At the r²SCAN level, monoclinic Ca₂Ni₂Zn (space group C2/c) shows an interband ε2 (0.5 eV) of 71, an interband ε2 (0.75 eV) of 39, an interband ε2 (1 eV) of 30, an interband ε2 (1.25 eV) of 27, an interband ε2 (1.5 eV) of 24 and an interband ε2 (2 eV) of 18.
At the r²SCAN level, rhombohedral RbCrSe₂ (space group R3m) shows a nearest neighbours (Cr–Se) of 2.59 Å and a nearest neighbours (Rb–Se) of 3.36 Å.
According to r²SCAN, orthorhombic Zr₂CuN (space group Cmcm) has a resistivity times mean free path along worst axis of 35.0 ×10⁻¹⁶ Ω m².
According to HSE06, hexagonal Ta₆CN₅ (space group P6̄m2) has a density of states within about 0.4 eV of the Fermi level of 0.183 states/eV per atom.